Calculated properties

| Crystal | Method | Remark | Result |
|---|---|---|---|
| TiC(100)/ML antimonene | r2SCAN+rVV10 with HSE06 band edges | this method failed a lab check: a barrier's change between two contacts, against spectra | barrier height Φ_Bn 0.84 eV; barrier height Φ_Bp 0.629 eV |
| Fm-3m VN(100) on Cm AlGa3N4(010) [wurtzite (11-20)] | r2SCAN+rVV10 with HSE06 band edges | this method failed a lab check: a barrier's change between two metals on one substrate | barrier height Φ_Bn 1.37 eV; barrier height Φ_Bp 2.36 eV |
| CrB(021) [Cmcm]/AlNbO₄(001) [C2/m] interface | r2SCAN+rVV10 with HSE06 band edges | this method failed a lab check: a barrier's change between two metals on one substrate | barrier height Φ_Bn 0.769 eV; barrier height Φ_Bp 4.35 eV |
| Nb₃Se₄(101̄0) [P6₃/m]/InGaAs₂(100) [P4̄m2] [zincblende (110)] interface | r2SCAN+rVV10 with HSE06 band edges | this method failed a lab check: a barrier's change between two metals on one substrate | barrier height Φ_Bn 0.199 eV; barrier height Φ_Bp 0.360 eV |
| TiAlN₂(001) [P4/mmm] [rock salt (100)]/ZnSnAs₂(100) [I4̄2d] interface | r2SCAN+rVV10 with HSE06 band edges | this method failed a lab check: a barrier's change between two metals on one substrate | barrier height Φ_Bn 0.00 eV; barrier height Φ_Bp 0.64 eV |
| NbC(100)/ML ZrSe₂ | r2SCAN+rVV10 with HSE06 band edges | this method failed a lab check: a barrier's change between two contacts, against spectra | barrier height Φ_Bn 0.222 eV; barrier height Φ_Bp 0.82 eV |
| TaRu on top of c-BN(110) | r2SCAN with HSE06 band edges | this method failed its lab check | barrier height Φ_Bn 3.13 eV; barrier height Φ_Bp 2.65 eV |
| AuZn(100) [Pm3̄m]/Ca₄Sb₂O(001) [I4/mmm] interface | r2SCAN+rVV10 with HSE06 band edges | this method failed a lab check: a barrier's change between two metals on one substrate | barrier height Φ_Bn 0.663 eV; barrier height Φ_Bp 0.701 eV |
| WSi₂(001) [I4/mmm]/BaTiF₆(101̄0) [R3̄m] interface | r2SCAN+rVV10 with HSE06 band edges | this method failed a lab check: a barrier's change between two metals on one substrate | barrier height Φ_Bn 0.56 eV; barrier height Φ_Bp 6.08 eV |
| Ta(110)–MgF₂(100) interface | r2SCAN+rVV10 with HSE06 band edges | - | barrier height Φ_Bn 2.62 eV |
| ErH₂ on top of Si(110) | r2SCAN with HSE06 band edges | this method failed its lab check; 4f levels left out | barrier height Φ_Bn 0.24 eV; barrier height Φ_Bp 0.88 eV |
| P63/mmc Ti2AlC(0001) on R-3c Ga2O3(01-12) | r2SCAN+rVV10 with HSE06 band edges | this method failed a lab check: a barrier's change between two metals on one substrate | barrier height Φ_Bn 0.24 eV; barrier height Φ_Bp 4.40 eV |
| ReSi on SiGe(001) | r2SCAN with HSE06 band edges | - | barrier height Φ_Bn 0.956 eV; barrier height Φ_Bp 0.0784 eV |
| 4H-SiC/a-La₀.₈Al₀.₂O₁.₂₉N₀.₁₄ interface | r2SCAN with hybrid band edges | a learned potential made the glass; this method failed a lab check: barrier for electrons | ΔE_c (La₀.₈Al₀.₂O₁.₂₉N₀.₁₄ relative to 4H-SiC) 0.24 eV |
| FeAl₆(111) [Cmcm]/TaBO₄(110) [I4₁/amd] interface | r2SCAN+rVV10 with HSE06 band edges | this method failed a lab check: a barrier's change between two metals on one substrate | barrier height Φ_Bn 0.81 eV; barrier height Φ_Bp 4.48 eV |
| Pd(111)–Y₂Si₂O₇(110) interface | r2SCAN+rVV10 with HSE06 band edges | - | barrier height Φ_Bn 3.15 eV |
| Pd₅B₂(100) [C2/c]/KErS₂(101̄4) [R3̄m] interface | r2SCAN+rVV10 with HSE06 band edges | this method failed a lab check: a barrier's change between two metals on one substrate; 4f levels left out | barrier height Φ_Bn 1.09 eV; barrier height Φ_Bp 2.11 eV |
| ZrGe2 on InGaP2(001) | r2SCAN with HSE06 band edges | this method failed a lab check: a barrier's change between two contacts on one III–V crystal; this method failed a lab check: a barrier's change between two nitrides or other such compounds on Si or Ge | barrier height Φ_Bn 0.738 eV; barrier height Φ_Bp 0.996 eV |
| La(0001) [P6₃/mmc]/AgInTe₂(001) [I4̄2d] interface | r2SCAN+rVV10 with HSE06 band edges | this method failed a lab check: a barrier's change between two metals on one substrate | barrier height Φ_Bn 0.115 eV; barrier height Φ_Bp 0.682 eV |
| Pnma Ni2Ge(001) on R-3m MgAl2Se4(0001) | r2SCAN+rVV10 with HSE06 band edges | this method failed a lab check: a barrier's change between two metals on one substrate | barrier height Φ_Bn 0.457 eV; barrier height Φ_Bp 1.50 eV |
| CoGa(110) [Pm3̄m]/GeO₂(101̄1) [P3₁21] interface | r2SCAN+rVV10 with HSE06 band edges | this method failed a lab check: a barrier's change between two metals on one substrate | barrier height Φ_Bn 1.32 eV; barrier height Φ_Bp 4.11 eV |
| Fm-3m YSb(100) on P63/mmc SrAgP(10-14) | r2SCAN+rVV10 with HSE06 band edges | this method failed a lab check: a barrier's change between two metals on one substrate | barrier height Φ_Bn 0.99 eV; barrier height Φ_Bp -0.04 eV |
| Pd(110) [Fm3̄m]/Th₂N₂Te(103) [I4/mmm] interface | r2SCAN+rVV10 with HSE06 band edges | this method failed a lab check: a barrier's change between two metals on one substrate | barrier height Φ_Bn 1.51 eV; barrier height Φ_Bp 0.537 eV |
| Pt(100) [Fm3̄m]/BaTe(100) [Fm3̄m] interface | r2SCAN+rVV10 with HSE06 band edges | this method failed a lab check: a barrier's change between two metals on one substrate | barrier height Φ_Bn 0.514 eV; barrier height Φ_Bp 1.53 eV |
| I41/amd Sn(110) on R-3m KPrTe2(0001) | r2SCAN+rVV10 with HSE06 band edges | this method failed a lab check: a barrier's change between two metals on one substrate; 4f levels left out | barrier height Φ_Bn 1.74 eV; barrier height Φ_Bp -0.140 eV |
| Si/a-HfZnO₃ interface | r2SCAN with hybrid band edges | a learned potential made the glass; this method failed its lab check | ΔE_c (HfZnO₃ relative to Si) 0.668 eV; ΔE_v (Si relative to HfZnO₃) 3.225 eV |
| YSe(100) [Fm3̄m]/Li₃NbO₄(100) [I4̄3m] interface | r2SCAN+rVV10 with HSE06 band edges | this method failed a lab check: a barrier's change between two metals on one substrate | barrier height Φ_Bn 0.33 eV; barrier height Φ_Bp 5.15 eV |
| Fm-3m Cu(100) on P21/c NdPO4(010) | r2SCAN+rVV10 with HSE06 band edges | this method failed a lab check: a barrier's change between two metals on one substrate; 4f levels left out | barrier height Φ_Bn 3.24 eV; barrier height Φ_Bp 4.27 eV |
| CoSi(111) [P2₁3]/MoS₂(0001) [R3m] interface | r2SCAN+rVV10 with HSE06 band edges | this method failed a lab check: a barrier's change between two metals on one substrate | barrier height Φ_Bn 0.636 eV; barrier height Φ_Bp 0.775 eV |
| Cmcm HfSi2(010) on Fd-3m Ge(100) | r2SCAN+rVV10 with HSE06 band edges | this method failed a lab check: a barrier's change between two metals on one substrate | barrier height Φ_Bn 0.59 eV; barrier height Φ_Bp 0.08 eV |
| C₄₉-TiSi₂ on top of Ge(110) | r2SCAN with HSE06 band edges | - | barrier height Φ_Bn 0.56 eV; barrier height Φ_Bp 0.10 eV |
| CoPt(100) [P4/mmm]/ZrO₂(100) [P4₂/nmc] interface | r2SCAN+rVV10 with HSE06 band edges | this method failed a lab check: a barrier's change between two metals on one substrate | barrier height Φ_Bn 1.86 eV; barrier height Φ_Bp 3.83 eV |